Computed values

compound, space group, theory, remark, formation enthalpy [eV per atom]
LiGdP2S6, P-1, r2SCAN meta-GGA, -, -1.06
Hf3Ir2PdZnIn2, Amm2, DFT-LDA, doubtful: it includes the strain energy of another functional's geometry, -0.66